Computed values

[r2SCAN+rVV10] I4/mcm Ta2Si(101)/P2_1/c NdS2(100) (remark: this method failed a lab check: work of separation): work of separation = 1.89 J/m²
[r2SCAN+rVV10] R-3m NaRhO2(10-14) on Pn-3m SiC2N4(100): work of separation = 0.258 J/m², shortest distance across = 2.01 Å, interface dipole = -0.380 eV
[r2SCAN+rVV10] Pm-3m TmIn3(110)/C2/m As2Te3(001) (remark: this method failed a lab check: work of separation): work of separation = 1.37 J/m²
[r2SCAN+rVV10] Fm-3m CdF2(110) on F-43m CdSe(110): work of separation = 0.531 J/m², shortest distance across = 2.19 Å, interface dipole = -0.880 eV
[r2SCAN+rVV10] Fm-3m Co2MnSi(110)/P4/mmm MnPt(110): work of separation = 4.07 J/m², shortest distance across = 2.33 Å, contact potential = 0.20 eV
[r2SCAN+rVV10] P6_3/mmc Hf2S(0001)/Fm-3m YB12(111): work of separation = 6.20 J/m², shortest distance across = 2.19 Å, contact potential = -1.25 eV
[r2SCAN+rVV10] P63/mmc Ru2B3(10-10) on P-4m2 InGaSb2(100) [zincblende (110)] (remark: this method failed a lab check: work of separation): work of separation = 1.70 J/m²
[r2SCAN+rVV10] Fm-3m RbBr(100)/P6_3mc CdS(11-20): work of separation = 0.396 J/m², shortest distance across = 3.05 Å, interface dipole = -2.06 eV
[r2SCAN+rVV10] Pm-3m Cu3Au(110)/P-3m1 Mg3Nb6O11(11-20) (remark: this method failed a lab check: work of separation): work of separation = 1.71 J/m²
[r2SCAN+rVV10] Pm-3m BaSnO3(110)/Pnma GeS(001): work of separation = 0.66 J/m², shortest distance across = 1.80 Å, interface dipole = -0.11 eV
[r2SCAN+rVV10] Tl(0001) on V2C(111) (ζ-Fe2N structure): work of separation = 1.84 J/m², work of adhesion (at most twice the metal's surface energy) = 0.938 J/m², contact angle = 0 degrees, spacing = 1.61 Å
[r2SCAN+rVV10] F-43m AlSb(110)/I-42d ZnSnSb2(110): work of separation = 1.39 J/m², shortest distance across = 2.62 Å, interface dipole = -0.0189 eV